{"compound": "Pb2ZrTiO6", "space_group": "I4mm", "method": "DFT (r2SCAN)", "hole Fröhlich coupling constant": 2.3, "Fröhlich α for electrons": 3.5}
{"compound": "CaBi2S4 (calcium bismuth sulfide)", "space_group": "Pnma", "method": "r²SCAN+rVV10", "E_hull [meV atom⁻¹]": 23, "E_coh [eV/atom]": 3.81, "crystal density [g/cm^3]": 5.54, "ΔE_f with SOC [eV/atom]": -0.915}
{"compound": "Ba3Al2P4 (barium aluminum phosphide)", "space_group": "Pnma", "system": "calculated at 300 K", "method": "r²SCAN+rVV10", "κ_L ∥ a (within one 100 nm grain) [W/mK]": 0.99, "intragranular κ_lat along the b axis (grain size 100 nm) [W/mK]": 1.5, "c-axis lattice thermal conductivity of a single 100 nm grain [W/mK]": 0.99}
{"compound": "Mg5In2Ga intermetallic", "space_group": "I4/mmm", "system": "(100) face, 11.1 Å thin film", "method": "hybrid DFT (HSE06)", "remark": "doubtful: it includes the strain energy of another functional's geometry", "surface energy γ [J/m2]": 0.67}
{"compound": "BaY2NiO5 (barium yttrium nickel oxide)", "space_group": "Immm", "system": "calculated at 300 K", "method": "r²SCAN+U", "frequency at 50% cumulative lattice thermal conductivity [cm^-1]": 73, "frequency at 90% cumulative lattice thermal conductivity [cm^-1]": 284}
{"compound": "CuSbSn", "space_group": "F-43m", "method": "hybrid DFT (HSE06)", "remark": "doubtful: it includes the strain energy of another functional's geometry", "formation energy [eV/atom]": 0.06}
{"compound": "Co2MnO6 (cobalt manganese oxide)", "space_group": "P-1", "method": "hybrid DFT (HSE06)", "computed bandgap in the monolayer limit [eV]": 2.75}
{"compound": "Sr2BiAmO6 (strontium bismuth americium oxide)", "space_group": "P21/c", "method": "DFT (r2SCAN)", "conduction-band density-of-states effective mass [m_0]": 4.4, "300 K effective density of conduction-band states N_C [cm⁻³]": 2.3e+20, "energy offset of the next same-spin conduction band [eV]": 0.00, "m_h [m_0]": 2.7, "DOS effective mass m*_DOS (holes) [m_0]": 2.1, "valence band effective density of states N_v at 300 K [cm⁻³]": 7.6e+19}
{"compound": "largely disordered NiPb on amorphous HfO2 with 7 O/nm² between them", "method": "DFT (r2SCAN)", "remark": "a learned potential made the glass", "workfunction of the detached gate metal [eV]": 4.239}
{"compound": "Hf2TiTaN", "space_group": "P4/mmm", "method": "hybrid DFT (HSE06)", "minimum optical phonon frequency ω_min at the Γ point (imaginary modes negative) [cm^-1]": 118.9}
{"compound": "SrCuSi (strontium copper silicide)", "space_group": "P63/mmc", "method": "HISS", "minimum optical phonon frequency ω_min at the Γ point (imaginary modes negative) [cm^-1]": 83.61}
{"compound": "BaIrO3", "space_group": "P63mc", "method": "DFT (r2SCAN)", "stiffness coefficient c11 [GPa]": 109, "stiffness coefficient c12 [GPa]": 64.8, "stiffness coefficient c13 [GPa]": 16.2, "stiffness coefficient c33 [GPa]": 209, "stiffness coefficient c44 [GPa]": 0.7}
{"compound": "La3CuSnSe7 (lanthanum copper tin selenide)", "space_group": "P63", "system": "calculated at 600 K", "method": "r²SCAN+rVV10", "κ_L ∥ a (within one 100 nm grain) [W/mK]": 0.60, "intragranular κ_lat along the b axis (grain size 100 nm) [W/mK]": 0.60, "c-axis lattice thermal conductivity of a single 100 nm grain [W/mK]": 0.62}
{"compound": "chalcopyrite-type ZnGeP2", "method": "r²SCAN+rVV10", "crystal density [g/cm^3]": 4.21, "formation energy with respect to competing phases [meV atom⁻¹]": -44, "E_coh [eV/atom]": 3.49, "expt.": "density = 4.17 g/cm³ (chalcopyrite)"}
{"compound": "FeSbSe", "space_group": "P21/c", "system": "P incorporated on the Se sublattice", "method": "r²SCAN with HSE06 band edges", "unpaired electron number in the q = 0 state": 1, "unpaired electron number in the q = -1 state": 0.00}
{"compound": "BeMgCd2S2Se2", "space_group": "Pm", "method": "DFT-PBEsol", "m_e* [m_0]": 0.18}
{"compound": "Ta4CSe5", "space_group": "C2/m", "method": "hybrid DFT (HSE06)", "computed bandgap energy [eV]": 0.00}
{"compound": "MnNi3 intermetallic", "space_group": "P63/mmc", "system": "(0001) face, 8.1 Å thin film", "method": "PET-OMat-S (machine-learned potential)", "surface energy γ [J/m2]": 1.98}
{"compound": "K2TlGdI6", "space_group": "C2", "method": "r²SCAN+rVV10", "E_hull [meV atom⁻¹]": 43, "E_coh [eV/atom]": 3.16, "crystal density [g/cm^3]": 4.35, "ΔE_f with SOC [eV/atom]": -1.405}
{"compound": "Ag2InAlSe4 (silver indium aluminum selenide)", "space_group": "I-4", "method": "DFT (r2SCAN)", "V/N [Å³/atom]": 26.3}
{"compound": "Ag2Mn3P4O14", "space_group": "P-1", "method": "r²SCAN+U", "crystal density [g/cm^3]": 4.42, "formation energy with respect to competing phases [meV atom⁻¹]": -4}
{"compound": "Y2Rh5Ga4 intermetallic", "space_group": "Fmmm", "method": "DFT (r2SCAN)", "N_4d(E_F) of Y in states/(eV·Y atom)": 0.47, "N_4d(E_F) of Rh in states/(eV·Rh atom)": 0.43, "N_4s(E_F) of Ga in states/(eV·Ga atom)": 0.044, "N_4p(E_F) of Ga in states/(eV·Ga atom)": 0.32}
{"compound": "Rb2KAg3Bi2", "space_group": "R-3m", "method": "r²SCAN+rVV10", "formation energy [eV/atom]": -0.29}
{"compound": "Ba2CaPt4Sb3 (barium calcium platinum antimonide)", "space_group": "P-4m2", "method": "r²SCAN+rVV10", "computed bandgap energy [eV]": 0.00}
{"compound": "RbTlCuBr6", "space_group": "P1", "method": "r²SCAN+rVV10", "E_hull [meV atom⁻¹]": 46, "E_coh [eV/atom]": 2.62, "crystal density [g/cm^3]": 4.66, "ΔE_f with SOC [eV/atom]": -0.809}
{"compound": "CsMgH3", "space_group": "R-3m", "system": "(10-11) surface, ending in half a plane of CsH over Cs", "method": "DFT (r2SCAN)", "vertical relaxation of surface cesium (negative towards the centre of the slab) [Å]": -0.06, "vertical relaxation of surface hydrogen (negative towards the centre of the slab) [Å]": -0.29}
{"compound": "LaYbSe2S", "space_group": "Cmc21", "system": "+1.5% uniaxial strain along [010]", "method": "DFT (r2SCAN)", "m_e* [m_0]": 0.56}
{"compound": "Bi3AsSe6", "space_group": "R3m", "system": "+2% biaxial strain in the (0001) plane, other dimensions held", "method": "r²SCAN+D3(BJ)", "minimum optical phonon frequency ω_min at the Γ point (imaginary modes negative) [cm^-1]": -58.39}
{"compound": "Mg14NiMnO16 (magnesium nickel manganese oxide)", "space_group": "Pmmm", "system": "calculated at 600 K", "method": "r²SCAN+U", "median mean free path of heat carriers [nm]": 84, "median phonon group velocity (heat-carrying modes) [km s⁻¹]": 5.9, "median lifetime of the phonons responsible for heat conduction [ps]": 15}
{"compound": "AgZn2GaS4", "space_group": "I-42m", "method": "DFT (r2SCAN)", "remark": "without LO-TO splitting", "highest Γ-point phonon frequency [cm^-1]": 361}
{"compound": "Ca2Ni3IrAs4 (calcium nickel iridium arsenide)", "space_group": "P-4m2", "method": "DFT (r2SCAN)", "remark": "metallic, and in good metals electrons carry most of the heat", "ratio of bulk modulus to shear modulus": 2.65, "speed of longitudinal sound waves [km s⁻¹]": 4.84, "transverse sound velocity [km s⁻¹]": 2.42, "mean sound velocity v_m [km s⁻¹]": 2.72, "Debye characteristic temperature [K]": 318, "minimal lattice thermal conductivity (k_min) [W/mK]": 0.83}
{"compound": "MoSi2 (molybdenum silicide)", "space_group": "P6222", "method": "r²SCANh", "total magnetic moment per atom [μB per atom]": 0.00}